CaHg₄Sr in P6/mmm, No. 191
functional: DFT (r2SCAN)
unit cell volume: 161.8 Å³
number of formula units Z: 1

AgF₃Zn in Pm3̄m, No. 221
functional: DFT (PBEsol)
unit cell volume (5 atoms): 63.38 Å³
volume per atom: 12.68 Å³

ScSe₃ in Cmcm, No. 63
functional: rev-vdW-DF2
unit cell volume (16 atoms): 338.4 Å³
volume per atom: 21.15 Å³

MnSe₂ in Pa3̄, No. 205
functional: MACE-MPA-0 (machine-learned potential)
remark: not the ground state
unit cell volume: 227.2 Å³
number of atoms in the cell: 12

MgZnGeO4 in P4122
functional: DFT (r2SCAN)
unit cell volume: 284.8 Å³
number of formula units Z: 4

BaMnRhP2 in I-4m2
functional: MACE-MPA-0 (machine-learned potential)
unit cell volume (Z = 2): 199.1 Å³

AsCsGeIrRu in Imm2, No. 44
functional: DFT (r2SCAN)
unit cell volume: 248.7 Å³
number of formula units Z: 2

CoCsH₃K in P3̄, No. 147
functional: DFT (r2SCAN)
unit cell volume: 1518 Å³
number of formula units Z: 12

Cu₂O₅W in C2/m, No. 12
functional: DFT (r2SCAN)
unit cell volume: 434.6 Å³
number of atoms in the cell: 32

Al₃MnNi₂ in P3̄m1, No. 164
functional: DFT (r2SCAN)
unit cell volume (6 atoms): 75.72 Å³

GeNi₂Si in P2₁/m, No. 11
functional: DFT (PBEsol)
unit cell volume (8 atoms): 99.82 Å³
volume per atom: 12.48 Å³

MoNbS₂Se₂ in P3m1, No. 156
functional: PBE+D3(BJ)
unit cell volume: 115.1 Å³
number of formula units Z: 1
volume per atom: 19.18 Å³

MgO in P42/mnm
functional: CHGNet 0.3.0 (machine-learned potential)
unit cell volume: 104.0 Å³
number of atoms in the cell: 8

LaNb₂O₆ in Pmma, No. 51
functional: DFT (r2SCAN)
unit cell volume (Z = 2): 249.5 Å³
volume per atom: 13.86 Å³

CaCoP₂Rh in I4̄m2, No. 119
functional: r2SCAN+rVV10
unit cell volume: 148.4 Å³
number of formula units Z: 2

GdMnO₆Te in C2/c, No. 15
functional: DFT (r2SCAN)
unit cell volume: 457.6 Å³
number of atoms in the cell: 36
volume per atom: 12.71 Å³

Be₈Ge₁₅N₃₂RuZn₈ in P4̄, No. 81
functional: B3LYP
unit cell volume (64 atoms): 674.6 Å³
volume per atom: 10.54 Å³

Bi₃In₃Se₄Te₂ in P1, No. 1
functional: DFT (PBEsol)
unit cell volume: 361.4 Å³
number of atoms in the cell: 12

Cl₃La₂O in C2/m, No. 12
functional: r2SCAN+rVV10
unit cell volume: 606.7 Å³
number of formula units Z: 4

IrSr₂Zn in Amm2, No. 38
functional: r2SCAN+rVV10
unit cell volume: 218.5 Å³
number of formula units Z: 2
volume per atom: 27.31 Å³

As₄MgSi₂Zn in I4̄, No. 82
functional: DFT (PBEsol)
unit cell volume (16 atoms): 358.5 Å³
volume per atom: 22.41 Å³

Ag₂MgSiTe₄ in I4̄, No. 82
functional: hybrid DFT (HSE06)
unit cell volume: 502.5 Å³
number of formula units Z: 2
volume per atom: 31.41 Å³

Zr2RhCo in Cmcm
functional: MACE-MPA-0 (machine-learned potential)
unit cell volume (16 atoms): 280.9 Å³

YAu2Si2 in I4/mmm
functional: DFT (r2SCAN)
unit cell volume (Z = 2): 183.7 Å³
volume per atom: 18.37 Å³